1. tetragonal CuGaLa6 (#139): r²SCAN V/N 31.7 Å³/atom
2. tetragonal InIr2W (#123): HSE theoretical bandgap energy 0.00 eV
3. monoclinic Ba3P4Zn2 (#12), (1 0 0) slab, top layer P, then Zn: r²SCAN+rVV10 isotropic surface stress f (tensile positive) 1.2 N/m
4. tetragonal Al2CuNi2PtTi2 (#115): r²SCAN Ti 3d orbital occupancy per atom 2.9, E_F-referenced center of mass of the occupied Ti 3d partial DOS -2.55 eV, Ni 3d orbital occupancy per atom 8.9, E_F-referenced center of mass of the occupied Ni 3d partial DOS -2.16 eV, Pt 5d orbital occupancy per atom 8.9, E_F-referenced center of mass of the occupied Pt 5d partial DOS -4.65 eV